We ran HSE06 on F_O–Oᵢ in HZO (HfZrO₄) in Pc (ordered mixed crystal) (remark: F_O–O_i(-1) has rearranged away from the named sites) and found that its total magnetic moment in charge state -1 is 0 Bohr magnetons. We ran HSE06 on Ba_Hf–Mg_Hf in monoclinic hafnia in P2₁/c (remark: the host may rearrange around Ba_Hf–Mg_Hf(0)) and found that its total magnetic moment in charge state 0 is 0 Bohr magnetons.